| Compound | Symmetry | System | Theory | Remark | Result |
|---|---|---|---|---|---|
| La2Zn5In3 | Ibam | - | r2SCAN | - | electrons per atom (filled shells, La 5d) 2.5; band centre from the Fermi level (filled shells, La 5d) -1.89 eV; electrons per atom (filled shells, La 4f) 0.1; band centre from the Fermi level (filled shells, La 4f) -1.36 eV; electrons per atom (filled shells, Zn 3d) 10; band centre from the Fermi level (filled shells, Zn 3d) -7.46 eV |
| rhombohedral silver bismuth selenide Ag3BiSe3 | R-3, #148 | - | r²SCAN+rVV10 | - | mean Bader basin volume (Ag) 20.2 Å³; mean Bader basin volume (Bi) 23.0 Å³; mean Bader basin volume (Se) 28.1 Å³ |
| cubic CoAl2 intermetallic | Fd-3m, #227 | - | r2SCAN | metallic, and in good metals electrons carry most of the heat | bulk over shear modulus 1.73; longitudinal sound speed 7.29 km/s; transverse sound speed 4.17 km/s; mean sound speed 4.63 km/s; Debye temperature 585 K; minimum lattice thermal conductivity 1.6 W/(m K) |
| orthorhombic ZrZnAl intermetallic | Imma, #74 | - | r2SCAN | - | resistivity times mean free path along worst axis 26.4 ×10⁻¹⁶ Ω m² |
| monoclinic ordered Cd0.5Zn0.5Te | Cm, #8 | negative charge carriers (e⁻) | r²SCAN + spin-orbit coupling | - | Seebeck coefficient at 600 K (doping 1e+18 per cm³) -303 μV/K; Seebeck coefficient at 600 K (doping 1e+19 per cm³) -132 μV/K; Seebeck coefficient at 600 K (doping 1e+20 per cm³) -55 μV/K |
| orthorhombic Ag4AuSn intermetallic | Amm2, #38 | - | r2SCAN | - | states at the Fermi level 0.25 per eV per atom |
| rhombohedral SrCaNI | R3m, #160 | - | r²SCAN+rVV10 | - | distance to the next valence band 0.00 eV |
| tetragonal Mn4Pd5 intermetallic | I4/mmm, #139 | - | PET-OMat-S (machine-learned potential) | not the ground state | shear modulus (Hill average) 46.01 GPa; Young's modulus (Hill average) 121.7 GPa; elastic constant C11 164.3 GPa; elastic constant C12 74.26 GPa; elastic constant C13 101.7 GPa; elastic constant C33 146.5 GPa |